First-principles data

Crystal; Space group; Method; Remark; Result
SrV10O15; Cmce; r2SCAN+U; the magnetic order is undecided; total spin moment per formula unit 0.00 μB
Sc₅Te₅Se; #12; r²SCAN; -; magnetic moment 0.00 μB per formula unit